First-principles data

- Rb6CrF12 [P-1]: r2SCAN enthalpy of formation -2.64 eV atom⁻¹
- ScMg2Ga6 [P6/mmm, hexagonal]: r2SCAN principal EFG component Vzz at the Sc site -1.85 ×10²¹ V/m², asymmetry parameter η of the Sc EFG tensor 0.00, absolute value of the nuclear quadrupole coupling constant of scandium 9.82 MHz, maximum scandium nuclear quadrupole resonance (NQR) frequency 2.11 MHz, principal EFG component Vzz at the Mg site -0.38 ×10²¹ V/m², asymmetry parameter η of the Mg EFG tensor 0.00
- CuBe4O4F [P3m1, trigonal]: r²SCAN+U 4-phonon to total scattering rate ratio τ_4ph⁻¹/τ_tot⁻¹ for heat-carrying modes (phonon BTE, r2SCAN+U, 300 K) 10.4 %
- Y2MgFe2 [P4/mbm]: r2SCAN density of states at the Fermi level 0.56 per eV per atom
- InNbO4 [P2/c, monoclinic], N at the O position (NO), 4g site at (0.29, 0.4, 0.06): r²SCAN with HSE06 band edges 300 K emission peak width (FWHM) for capture of a CBM electron by the 0 charge state 0.65 eV
- La5Ge2Bi2 [Cmce, orthorhombic]: r2SCAN T_Curie 36 K, mean-field estimate of the ordering temperature 42 K, Curie–Weiss temperature 42 K, bandwidth of the spin-wave dispersion 200 meV
- YZrF7 [P21], holes: HSE06 with spin–orbit coupling (remark: The holes are so heavy that they may hop rather than move in bands, which the calculation assumes) thermoelectric power (TEP) at 600 K with doping of 1e+18 per cubic centimetre 798 uV/K, thermoelectric power (TEP) at 600 K with doping of 1e+19 per cubic centimetre 600 uV/K, thermoelectric power (TEP) at 600 K with doping of 1e+20 per cubic centimetre 401 uV/K, thermoelectric power (TEP) at 600 K with doping of 1e+21 per cubic centimetre 201 uV/K
- HfNiIr [P6_3/mmc, hexagonal]: r2SCAN bulk elastic modulus 234 GPa
- GaAsO4 [C222_1, orthorhombic]: r2SCAN band gap pressure coefficient -0.1 meV/GPa, calculated slope of Eg versus the natural logarithm of volume 0.00 eV, calculated volume deformation potential of the minimum direct band gap 0.00 eV, bulk modulus B 18.2 GPa
- Fe2As3Te [Pm, monoclinic]: r2SCAN occupation n_3d per Fe atom 7.0, occupied Fe 3d band center relative to the Fermi level -1.79 eV, occupation n_4s per As atom 1.7, occupied As 4s band center relative to the Fermi level -10.94 eV, occupation n_4p per As atom 3.5, occupied As 4p band center relative to the Fermi level -3.38 eV
- BaAu2F8 [I422, tetragonal]: r2SCAN modulus of rigidity 9.6 GPa, Young's modulus 25.7 GPa, Poisson coefficient 0.34, theoretical density 5.61 g/cc, bulk modulus B 25.7 GPa, universal anisotropy 0.66
- Rb2BeO2 [P2_1/c, monoclinic]: r2SCAN energy above the ground-state hull 0.0 meV atom⁻¹, cohesion energy 4.15 eV atom⁻¹, theoretical density 3.86 g/cc
- ZrTiO4 [I-4m2]: PBEsol lowest Γ-point phonon frequency excluding acoustic modes (imaginary reported as negative) -143.8 cm⁻¹, average electronic part of the relative permittivity 5.579, n_avg (long-wavelength limit, mean over directions) 2.362, optical anisotropy Δn (ne − no) -0.150 [experimental value: ZrTiO4 (Pbcn): refractive index 2.2 (film, at 500 nm)]
- CoPt12Ga3 [P4/mmm, tetragonal]: r2SCAN enthalpy of formation -0.37 eV atom⁻¹
- Y3BS6 [Cmc2_1, orthorhombic]: r2SCAN electron effective mass me* along the a direction 0.44 m_0, effective electron mass in the b direction 1.8 m_0, effective electron mass in the c direction 2.1 m_0
- La2SnS5 [Pbam, orthorhombic], (2 2 1) surface plane, outermost layer LaS, subsurface S: r2SCAN E_surf 0.59 J m⁻²
- HoMg (110) on a CuAlS2 (110) substrate: r²SCAN+rVV10 with HSE06 band edges (remark: this method failed a lab check: a barrier's change between two metals on one substrate; 4f levels left out) electron injection barrier 1.12 eV, hole injection barrier 2.01 eV
- BaAg2Au3 [Cmcm, orthorhombic]: r2SCAN density of states at the Fermi level 0.34 per eV per atom
- ZnSnSbAs [Cc, monoclinic]: r²SCAN with spin–orbit coupling (remark: The undoped crystal's own electrons and holes change the coefficient by 10 μV/K or more up to 10¹⁸ per cm³ at 300 K, up to 10¹⁹ at 600 K and up to 10¹⁹ at 900 K, and the second set's often at heavier doping and lower temperature too. Those values, of which some even have their sign reversed, hang on the gap, and on giving electrons and holes the same relaxation time. r2SCAN usually makes a gap too narrow. HSE06 gives these bands a gap of 0.45 eV) intrinsic Seebeck coefficient at room temperature -129 uV/K, intrinsic Seebeck coefficient at 600 K -105 uV/K, intrinsic Seebeck coefficient at 900 K -113 uV/K
- Ba3In8Ge3 [Immm, orthorhombic]: r2SCAN density of states at the Fermi level 0.42 per eV per atom
- MnIn2AlSe6 [C2/c]: r²SCAN+rVV10 Fermi-level DOS projected onto Mn 3d orbitals (per eV per Mn atom) 0.17, Fermi-level DOS projected onto In 5s orbitals (per eV per In atom) 0.006, Fermi-level DOS projected onto In 5p orbitals (per eV per In atom) 0.012, Fermi-level DOS projected onto Al 3p orbitals (per eV per Al atom) 0.006, Fermi-level DOS projected onto Se 4p orbitals (per eV per Se atom) 0.10
- Nb2Te9 [P-1, triclinic]: HSE06 calculated lowest direct bandgap 1.02 eV
- La6YMg2 [Fmmm, orthorhombic]: r2SCAN mean atomic volume 34.8 A^3/atom
- RbKPoSe4 [Cm, monoclinic]: r²SCAN+rVV10 occupation n_4p per Se atom 4.5, selenium 4p band centre (filled states only, valence band top at zero) -2.56 eV
- hexagonal Pd2Ge, (11-21) surface plane: RPBE energy of carbon adsorption with the revised Perdew–Burke–Ernzerhof (RPBE) functional 3.36 eV, RPBE-calculated adsorption energy E_ads for CH3 0.89 eV, RPBE adsorption energy of C relative to that of CH3 2.47 eV
- LaSiAs3 [Pna2_1, orthorhombic]: r2SCAN energy above the ground-state hull 5 meV atom⁻¹, cohesion energy 4.24 eV atom⁻¹, theoretical density 5.34 g/cc
- Hg2CdSeTe2 [P3m1, trigonal]: PET-OMat-S (machine-learned potential) enthalpy of formation -0.29 eV atom⁻¹
- Hf4NiGe4 [C2/m, monoclinic], vanadium at the Hf position (14-fold site), 1 in every 12 substituted: HSE06 (remark: doubtful: it includes the strain energy of another functional's geometry) substitutional energy 1.54 eV
- BaSi7N10 [Pc, monoclinic], Si-site vacancy (VSi), Wyckoff position 2a (0.42, 0.03, 0.34): r²SCAN with HSE06 band edges (remark: further charges may be stable) (-2/+1) charge transition level above the VBM 1.99 eV, (-2/+1) charge transition level below the CBM 3.29 eV, (-4/-3) charge transition level above the VBM 3.44 eV, (-4/-3) charge transition level below the CBM 1.84 eV
- CuAu-ordered GaAlAs2 [P-4m2], As vacancy: DD-RSH-CAM (remark: further charges may be stable) (-2/-1) charge transition level above the VBM 1.72 eV, (-2/-1) charge transition level below the CBM 0.29 eV, (-3/-2) charge transition level above the VBM 1.91 eV, (-3/-2) charge transition level below the CBM 0.10 eV
- AgBi2Sb [Pmmm, orthorhombic]: PBEsol theoretical density 9.569 g/cc, average nearest-neighbor distance ⟨dNN⟩ 3.032 Å, lattice constant c 6.064 Å, mean distance between the bismuth site and the 6 closest atoms 3.040 Å
- Sr2IrBiO6 [P-1, triclinic], with the lattice vectors of Ba2IrBiO6: LDA total magnetic moment per atom 0.12 μB/atom